{"formula": "tetragonal Ti2MnB2", "sg": "#127", "xc": "DFT (r2SCAN)", "reflectivity at 58.4 nm (TDDFT) [%]": 26.2, "reflectivity at 30.4 nm (TDDFT) [%]": 1.22, "absorption length at 58.4 nm (TDDFT) [nm]": 8.6, "absorption length at 30.4 nm (TDDFT) [nm]": 11.5}